Computed values

Compound, Symmetry, Case, Theory, Result
Ca3Ta2O8, C2/c, calculated at 300 K, r²SCAN, size of cubic forces relative to harmonic forces in per cent for classical thermal motion 15; 100 × τ_4ph⁻¹/τ_total⁻¹ for heat-carrying modes 15; wave-like tunneling share of κL in percent 32
WTaTe4, R3m, -, TM, density of electronic states g(E) within roughly 0.2 eV on either side of the Fermi level 0.514 states/eV per atom